Calculated properties

Sm3SbO3 (No. 12), temperature: 300 K
functional: r²SCAN
3rd-order/2nd-order force ratio in percent for thermal displacements with classical statistics: 17
4ph percentage of the scattering rate of heat-carrying modes: 8
percentage of κ_lat carried by phonon coherences: 8